Calculated properties

With LDA, we obtain for orthorhombic CsRb4I2Cl3 (Immm) a computed band gap of 3.79 eV.